First-principles data

formula & symmetry & functional & result \\
\hline
Ba$_{2}$Y$_{3}$Ge$_{4}$ & #62 & DFT (r2SCAN) & conventional cell volume (36 atoms) 1009 Å³ \\
RbCu2TaTe4 & Ama2 & DFT (r2SCAN) & conventional cell volume 1028 Å³; number of formula units Z 4 \\
BaNiSi$_{2}$ & #160 & WC & conventional cell volume (hexagonal axes) 245.3 Å³; number of atoms in the cell 12 \\
LiFe2Co3O8 & R3m & PBE+U & conventional cell volume (hexagonal axes) 412.9 Å³; number of atoms in the cell 42 \\
SnSi$_{2}$ & #139 & SevenNet-0 (machine-learned potential) & conventional cell volume (Z = 2) 123.1 Å³ \\
Sr$_{2}$LuNbO$_{6}$ & #38 & DFT-LDA & conventional cell volume 275.2 Å³; number of atoms in the cell 20 \\
HfZrO$_{4}$ & #4 & SevenNet-0+D3(BJ) (machine-learned potential) & conventional cell volume 139.8 Å³; number of atoms in the cell 12; volume per atom 11.65 Å³ \\
MgCu2SiTe4 & I-4 & DFT (PBE) & conventional cell volume 463.4 Å³; number of formula units Z 2; volume per atom 28.96 Å³ \\
Rb2PbIn2O6 & C2/m & DFT (r2SCAN) & conventional cell volume 374.9 Å³; number of formula units Z 2 \\
Na$_{2}$Cr$_{2}$O$_{7}$ & #12 & DFT (r2SCAN) & conventional cell volume 321.4 Å³; number of formula units Z 2 \\
ZnCd$_{4}$S$_{4}$Se & #1 & Stillinger-Weber (force field) & conventional cell volume 243.6 Å³; number of formula units Z 1 \\
YGdCuO$_{4}$ & #63 & MACE-MPA-0 (machine-learned potential) & conventional cell volume 360.7 Å³; number of atoms in the cell 28; volume per atom 12.88 Å³ \\
half-Heusler TiNiSn & - & DFT (r2SCAN) & conventional cell volume (12 atoms) 205.9 Å³ \\
Ta7Nb8PbC16 & P-1 & DFT (r2SCAN) & conventional cell volume 367.0 Å³; number of formula units Z 1; volume per atom 11.47 Å³ \\
InGa2N2As & Imm2 & PET-OMat-S (machine-learned potential) & conventional cell volume 198.8 Å³; number of formula units Z 2 \\
GdAu$_{2}$O$_{4}$ & #15 & DFT (r2SCAN) & conventional cell volume (Z = 4) 368.5 Å³; volume per atom 13.16 Å³ \\
Sc5P2 & P-1 & DFT (r2SCAN) & conventional cell volume (14 atoms) 285.3 Å³ \\
BaIn$_{4}$ & #139 & DFT (PBEsol) & conventional cell volume (10 atoms) 292.9 Å³ \\
GaP & #205 & DFT (r2SCAN) & conventional cell volume 298.8 Å³; number of formula units Z 8; volume per atom 18.67 Å³ \\
K2Mg2SbBi & P4mm & DFT-LDA & conventional cell volume (6 atoms) 184.2 Å³ \\
LaAg4Cd7 & I-4 & DFT (r2SCAN) & conventional cell volume (Z = 4) 1021 Å³ \\
HfWO5 & P-1 & r2SCANh & conventional cell volume 169.3 Å³; number of atoms in the cell 14 \\
SiSI$_{2}$ & #12 & rVV10 & conventional cell volume (Z = 4) 516.0 Å³ \\
CdHg$_{3}$Te$_{4}$ & #160 & DFT (r2SCAN) & conventional cell volume (hexagonal axes, 24 atoms) 852.2 Å³ \\